Simulation summary

1. Mo$_2$V$_3$Nb$_2$ (space group #166): HSE12s computed band gap 0.0 eV
2. YFeIn5 (space group P4/mmm): r²SCAN (remark: not the ground state) computed band gap 0.0 eV
3. CsC$_2$N$_7$O$_6$ (space group #2): r²SCAN + SOC SOC-induced valence-band spin splitting 0.00 meV, spin-splitting parameter α of the valence band 0.00 eV Å, conduction-band spin splitting Δ$_c$ 0.00 meV, spin-splitting strength α in the conduction band 0.00 eV Å
4. UNaK$_2$F$_6$ (space group #225): PBEsol+U largest local spin magnetic moment μ$_{spin}$ 2.276 μ_B
5. Rh$_2$Fe$_3$ (space group #139): r²SCAN + SOC magnetic hardness parameter 0.32, theoretical limit of the magnetic energy product (BH)_max 545 kJ/m³, spin-only magnetisation 2.04 T [measured: Fe0.6Rh0.4 (alloy): saturation moment per atom 2.26 μB (0 K)]
6. Hg$_3$Ca (space group #194): r²SCAN g(E$_F$) 0.41 per eV per atom
7. PtCa$_2$O$_4$ (space group #55): GGA-PBEsol average electron effective mass 0.99 m_e
8. HfLiRbS$_3$ (space group #63), Li-site vacancy ($\mathrm{V_{Li}}$): HSE (remark: further charges may be stable) (1+/1-) defect level above the top of the valence band 0.77 eV, (1+/1-) defect level below the bottom of the conduction band 1.74 eV
9. Na2PtTe2 (space group Cmc21), neutral Na vacancy (7-fold site), 30-atom cell, from the pure elements: HSE (remark: doubtful: it includes the strain energy of another functional's geometry) E$_f$ 2.3 eV
10. BeSiSb2 (space group I-42d): r²SCAN+rVV10 modulus of elasticity in shear 45 GPa, elastic modulus (E) 109 GPa
11. PtPdLa$_2$ (space group #11): r²SCAN enthalpy of formation -1.1 eV/atom
12. scheelite-type W$_2$BiNaO$_8$ (space group #82): r²SCAN in-plane (ab) electron effective mass 0.83 m_e, electron effective mass m$_e$* along the c direction 23 m_e
13. Ru$_2$LaB$_2$ (space group #139): r²SCAN mean Bader atomic volume of lanthanum 21.8 Å³, mean Bader atomic volume of ruthenium 17.8 Å³, mean Bader atomic volume of boron 11.5 Å³
14. WC-type MoN: GGA-PBEsol single-crystal elastic constant C33 782.0 GPa, single-crystal elastic constant C44 131.0 GPa, ν$_H$ 0.290, v$_L$ (polycrystal) 8.240 km/s, shear sound speed (polycrystalline) 4.479 km/s, θ$_D$^el 692.4 K
15. BiAuBaSe$_3$ (space group #11), (010) face, 6.4 Å thick film: HSE (remark: doubtful: the cells may differ in a second way, such as a distortion that only some of them made, so their differences needn't come from the stated change) computed E$_g$ (direct) 1.372 eV
16. BaAu$_2$O$_4$ (101) [I4$_1$/a]/MgAl$_2$Se$_4$ (0001) [R$\bar{3}$m]: r²SCAN+rVV10 with HSE06 band edges barrier height for holes going from the film to the substrate -0.96 eV, barrier height for electrons going from the substrate to the film 0.08 eV
17. MgIr2B2 (space group Fddd): r²SCAN enthalpy of formation -0.5 eV/atom
18. HgTlCl$_3$ (space group #62), (010) face, 4.3 Å thick film: HISS surface ionisation energy 8.1 eV
19. Na3Ca3ReO8 (space group R-3m): r²SCAN shifted to the HSE06 gap direct absorption edge (α = 1 μm⁻¹) 2.81 eV, computed E$_{onset}$ − E$_g$ 0.06 eV, direct absorption edge (α = 10 μm⁻¹) 3.11 eV, direct optical absorption coefficient α at λ = 589 nm 0.00 per μm, ideal solar cell efficiency η (thickness L = 0.5 μm, direct absorption) 6.5 %
20. CeTe2S (space group Cmcm): r²SCAN+rVV10 Drude plasma frequency 5.72 eV, √⟨v_F²⟩ 13.0 ×10⁵ m/s, resistivity–mean free path product (ρλ) 20.0 ×10⁻¹⁶ Ω m², lowest plasma frequency ω$_p$ 0.19 eV, ω$_p$,max 7.02 eV, electrical resistivity times electron mean free path (ρ·λ) for transport along the best axis 13.3 ×10⁻¹⁶ Ω m²
21. Zn$_2$CuMg$_3$ (space group #65): r²SCAN spectral extent of optical hyperbolicity 0.00 eV, absorptive part ε$_2$ of the interband dielectric function averaged from 800 to 2500 nm 49
22. SnNb$_4$Ti (space group #65): r²SCAN bulk elastic modulus 156 GPa
23. Pd$_{11}$GdCa$_3$LiO$_{16}$ (space group #8): r²SCANh enthalpy of formation -1.5 eV/atom
24. Ga$_2$Cu$_2$HfY (space group #187): r²SCAN bulk elastic modulus 107 GPa
25. Co$_2$B$_2$O$_5$ (space group #2): r²SCAN+U largest sphere-integrated spin magnetisation 2.62 μ_B
26. Al$_2$Ca$_3$Ge$_2$ (space group #71): r²SCAN R(450 nm) 45 %, R(550 nm) 44 %, R(633 nm) 45 %, R(650 nm) 44 %
27. ordered Ba$_{0.75}$Sr$_{0.25}$S (space group #65), T = 600 K: r²SCAN+rVV10 frequency at 50% cumulative lattice thermal conductivity for 100 nm grains 53 cm⁻¹, frequency at 90% cumulative lattice thermal conductivity for 100 nm grains 118 cm⁻¹
28. SnCo$_2$Hf$_2$ (space group #127): r²SCAN + SOC orbital moment μ$_L$ of Co for spins parallel to the c axis 0.062 μ_B, orbital moment of Co for a-axis magnetisation 0.076 μ_B
29. TaRbFr$_2$Te$_4$ (space group #121): r²SCAN+rVV10 zz component of the Ta electric-field-gradient tensor in its principal axis system -0.098 ×10²¹ V/m², asymmetry parameter of the electric field gradient at Ta 0.00, absolute value of eQV_zz/h at the tantalum nucleus 7.48 MHz, maximum tantalum nuclear quadrupole resonance (NQR) frequency 1.60 MHz, zz component of the Te electric-field-gradient tensor in its principal axis system 3.23 ×10²¹ V/m², asymmetry parameter of the electric field gradient at Te 0.36
30. Bi$_2$Au$_2$PdSb$_2$ (space group #12): r²SCAN+rVV10 imaginary part of the interband dielectric function at 0.5 eV 76, imaginary part of the interband dielectric function at 0.75 eV 55, imaginary part of the interband dielectric function at 1 eV 53, imaginary part of the interband dielectric function at 1.25 eV 39, imaginary part of the interband dielectric function at 1.5 eV 31, imaginary part of the interband dielectric function at 2 eV 23
31. mercury beryllium telluride (HgBeTe2) (space group Pna21), at 300 K: r²SCAN+rVV10 median mean free path of heat-carrying phonons 130 nm, median heat-carrier speed 1.6 km/s, κ-weighted median phonon relaxation time 63 ps
32. In$_2$CdI$_2$Br$_2$ (space group #12): r²SCAN+rVV10 E above hull 46 meV atom⁻¹, cohesive energy 2.49 eV/atom, ρ 5.12 g/cm3, formation energy per atom including spin-orbit coupling -0.690 eV/atom